DFT results

Crystal & Space group & Functional & Cohesive energy [eV per atom] \\
\hline
triuranium silicide & I4/mcm & r²SCAN & 5.52 \\